Computed values

Tl₃BSe₃ in P2₁/m, free holes by HSE06 + spin-orbit coupling → Seebeck coefficient at 600 K (doping 1e+18 per cm³) 550 μV/K, Seebeck coefficient at 600 K (doping 1e+19 per cm³) 353 μV/K, Seebeck coefficient at 600 K (doping 1e+20 per cm³) 167 μV/K, Seebeck coefficient at 600 K (doping 1e+21 per cm³) 55 μV/K
Zn₂SnGeP₄ in I4̄ by r2SCAN meta-GGA → computed band gap 1.4 eV